Simulation summary

According to revPBE, In1 Sn1 (Cmme) has a cell volume (Z = 4) of 229.9 Å³ and a volume per atom of 28.74 Å³.

According to optB86b-vdW, Bi5 Ge1 Pt3 (P31m) has a unit cell volume of 225.1 Å³ and a number of atoms in the cell of 9.